First-principles data

[r2SCAN] CrN in P6₃/mmc: magnetic moment = 0.00 μB/atom
[HISS] YMnRuSi2 in I-4m2: magnetic moment = 0.62 μB/atom
[r2SCAN+rVV10] NiSbSi₂ in P3̄: magnetic moment = 0.00 μB/atom
[PBEsol] Al₅MnTi₂ in P4/mmm: magnetic moment = 0.00 μB/atom
[r2SCAN] AgCd₂V in P4/mmm, on the lattice of VCuCd2: magnetic moment = 0.00 μB/atom
[r2SCAN] SSe₃Sn₃ in P2₁/m: magnetic moment = 0.00 μB/atom
[r2SCAN+rVV10] Ge₂Se₅Tl₂ in C2/c: magnetic moment = 0.00 μB/atom
[r2SCAN] Mg₃Sc₂ in P4/mmm: magnetic moment = 0.00 μB/atom